Simulation summary

When Ta6FeAl2 (P-62m) (on the lattice of Zr6FeAl2) is calculated with vdW-DF2, the near-Fermi-level density of states (DOS, window half-width ≈ 0.2 eV) is 0.843 states/eV per atom. When 3R-tantalum disulfide (-1% biaxial strain in the (0001) plane) is calculated with MS-PBEl, the near-Fermi-level density of states (DOS, window half-width ≈ 0.2 eV) is 0.725 states/eV per atom and the Fermi-surface average of v_F is 2.789 10⁵ m/s. We ran HSE on Hf2Sn (Cmmm) (+2% biaxial strain in the (100) plane, other dimensions held) and found that its near-Fermi-level density of states (DOS, window half-width ≈ 0.2 eV) is 0.545 states/eV per atom, its ΔE vs. the undeformed cell is 12.68 meV/atom and its direction-averaged in-plane stress σ_ip (positive for tension) is 4.465 GPa. We ran rSCAN on Ti4MoRu3 (P4/mmm) and found that its near-Fermi-level density of states (DOS, window half-width ≈ 0.2 eV) is 0.579 states/eV per atom. When Gd2BiO2 (I4/mmm) (+2% biaxial strain in the (001) plane, other dimensions held) is calculated with HSE12s, the near-Fermi-level density of states (DOS, window half-width ≈ 0.2 eV) is 0.114 states/eV per atom, the spin polarisation in the vicinity of the Fermi level is -1.82 %, the highest spin moment of any atom is 6.962 μ_B, the ΔE vs. the undeformed cell is 10.40 meV/atom and the direction-averaged in-plane stress σ_ip (positive for tension) is 3.788 GPa. When Mo2Si (P-62m) is calculated with GGA-PBEsol, the near-Fermi-level density of states (DOS, window half-width ≈ 0.2 eV) is 0.603 states/eV per atom. We ran optB88-vdW on LaPtO4 (P-1) and found that its near-Fermi-level density of states (DOS, window half-width ≈ 0.2 eV) is 0.597 states/eV per atom. When YPt3B2 (P6/mmm) is calculated with r2SCAN+SOC, the near-Fermi-level density of states (DOS, window half-width ≈ 0.2 eV) is 0.548 states/eV per atom. We ran r2SCAN+rVV10 on PtTe (R-3m) (+0.8% biaxial strain in the (0001) plane) and found that its near-Fermi-level density of states (DOS, window half-width ≈ 0.2 eV) is 0.446 states/eV per atom and its Fermi-surface average of v_F is 8.269 10⁵ m/s. We ran DFT-LDA on Sr2NiAl2Ga (P-6m2) and found that its near-Fermi-level density of states (DOS, window half-width ≈ 0.2 eV) is 0.731 states/eV per atom. We ran optB88-vdW on ZnIn2 (Cmmm) (on the lattice of MgIn2) and found that its near-Fermi-level density of states (DOS, window half-width ≈ 0.2 eV) is 0.443 states/eV per atom. When Pt2ZnPb2 (P-3m1) (on the lattice of Pt2ZnGa2) is calculated with HSE, the near-Fermi-level density of states (DOS, window half-width ≈ 0.2 eV) is 0.236 states/eV per atom.